Computed values

We ran the study of a defect (r²SCAN+rVV10, against HSE06's band edges) on an interstitial As atom (As_i) in Sr2Bi2Se5 (space group P-3m1) and found that its ΔEf of the defect at midgap under optimal growth conditions for its formation is 1.39 eV and its energy to form the interstitial from its elemental reservoir at a mid-gap Fermi level is 1.39 eV. When Cu substituting for Zn (Cu_Zn) in ordered Mg0.5Zn0.5O (space group P3m1) is calculated with the study of a defect (r²SCAN, against HSE06's band edges), the ΔEf of the defect at midgap under optimal growth conditions for its formation is 0.87 eV. We ran the study of a defect (r²SCAN, against HSE06's band edges) on V on Ge's site in Cu2CdGeSe2S2 (space group C2) and found that its ΔEf of the defect at midgap under optimal growth conditions for its formation is 1.13 eV. We ran the study of a defect (r²SCAN, against HSE06's band edges) on interstitial Au in CaGe4O9 (space group C2) and found that its ΔEf of the defect at midgap under optimal growth conditions for its formation is 1.89 eV and its formation energy of interstitial Au at mid-gap, referenced to elemental Au is 1.89 eV.